r2SCAN run on Pt50SnBi (space group R-3) finished: cell volume V (hexagonal axes, 156 atoms) = 2423 Å³
r2SCAN run on NaCeP₂Se₆ (space group P2₁/c, monoclinic) finished: cell volume V = 1040 Å³, number of atoms in the cell = 40
PBE run on Mn2PCl (space group P-6m2) finished: cell volume V = 69.33 Å³, number of formula units Z = 1
PBEsol run on inverse spinel NiFe₂O₄ (space group Imma, orthorhombic) finished: cell volume V (Z = 4) = 276.4 Å³, volume per atom = 9.870 Å³
r2SCAN+rVV10 run on Gd₂OS₂ (space group P2₁/c, monoclinic) finished: cell volume V = 395.0 Å³, number of formula units Z = 4
MACE-MPA-0 (machine-learned potential) run on Zn₂PbGeO₆ (space group R3, rhombohedral) finished: cell volume V (hexagonal axes, 30 atoms) = 341.4 Å³
PBEsol run on Pb₄GeS₄Se (space group R3m, rhombohedral) finished: cell volume V (hexagonal axes) = 744.9 Å³, number of atoms in the cell = 30
BEEF-vdW run on Ti₅Si₂N₃ (space group Immm, orthorhombic) finished: cell volume V (Z = 2) = 245.4 Å³
vdW-DF2 run on Ir2Ni (space group P-3m1) finished: cell volume V = 43.98 Å³, number of formula units Z = 1
PET-OMAD-S (machine-learned potential) run on K₄Na₃LiS₂Se₂ (space group Fmm2, orthorhombic) finished: cell volume V = 1242 Å³, number of formula units Z = 4
r2SCAN run on Bi₄Ru₂O₁₁ (space group P1̄, triclinic) finished: cell volume V = 471.2 Å³, number of atoms in the cell = 34
r2SCAN run on CuScGaTe₄ (space group P222, orthorhombic) finished: cell volume V = 226.6 Å³, number of atoms in the cell = 7, volume per atom = 32.37 Å³
r2SCAN run on Cu4TaO4 (space group R-3m) finished: cell volume V (hexagonal axes) = 307.0 Å³, number of formula units Z = 3
r2SCAN run on Rb₂Ba₃Mo₃Re₂O₂₀ (space group I4₁/a, tetragonal) finished: cell volume V = 2087 Å³, number of atoms in the cell = 120, volume per atom = 17.39 Å³
PBEsol run on Nb7Pt (space group P4/mmm) finished: cell volume V = 137.3 Å³, number of formula units Z = 1
HSE06 run on Hf₃ZrC₂N₂ (space group P4mm, tetragonal) finished: cell volume V (8 atoms) = 96.96 Å³